According to DFT-r2SCAN, Mg$_2$RhSi$_2$ [C2/m, #12] has a modulus of rigidity of 48 GPa and a Young's modulus of 124 GPa. According to DFT-r2SCAN, Sr4Se2BrCl3 [Cm] has a theoretical smallest valence-to-conduction band gap at the same k-point of 3.960 eV. At the DFT-r2SCAN level, NaLiBaGeS$_4$ [I$\bar{4}$, #82] shows an absolute value of the nuclear quadrupole coupling constant of lithium of 0.169 MHz, a highest zero-field quadrupole resonance frequency of the Li nuclei of 0.085 MHz, a V$_{zz}$(Ba) of -3.99 ×10²¹ V/m², an EFG asymmetry (Ba) of 0.00, an absolute value of the nuclear quadrupole coupling constant of barium of 22.8 MHz and a highest zero-field quadrupole resonance frequency of the Ba nuclei of 11.4 MHz. At the DFT-r2SCAN level, Pb$_3$Si$_3$N$_8$ [P$\bar{6}$, #174] shows a mean atomic volume of 13.8 A^3/atom. According to r²SCAN+rVV10, ordered Rb₀.₅K₀.₅InBr₂ [P2/m] has an effective mass of holes in the a direction of 3.4 m0, a hole eff. mass (b direction) of 4.1 m0 and a hole effective mass perpendicular to the ab plane of 6.1 m0. According to PET-MAD-S 1.6 (machine-learned potential), ZrAuZn4 [P6/mmm] has an enthalpy of formation of -0.33 eV/atom. At the DFT-r2SCAN level, Zr$_5$Co$_2$Bi [I4/mcm, #140] shows a V$_{zz}$(Co) of -2.68 ×10²¹ V/m², an EFG asymmetry (Co) of 0.87, an absolute value of the nuclear quadrupole coupling constant of cobalt of 27.2 MHz, a highest zero-field quadrupole resonance frequency of the Co nuclei of 5.35 MHz, a V$_{zz}$(Bi) of 13.4 ×10²¹ V/m² and an EFG asymmetry (Bi) of 0.00. At the DFT-r2SCAN level, LaCdNpO$_6$ [P$\bar{3}$1c, #163] shows an enthalpy of formation of -2.66 eV/atom.